Calculated properties

- Hf₂Cu in C2/m: r2SCAN states at Fermi level with spin-orbit coupling 0.78 per eV per atom, cohesive energy with spin-orbit coupling 5.40 eV/atom
- Ca₂TiPt₄Ga₃ in P-4m2: r2SCAN states at Fermi level with spin-orbit coupling 0.52 per eV per atom
- Sr2GaSnBi in Pmmn: r2SCAN+rVV10 states at Fermi level with spin-orbit coupling 0.25 per eV per atom
- La2Fe2Sn2C in C2/m: r2SCAN states at Fermi level with spin-orbit coupling 0.17 per eV per atom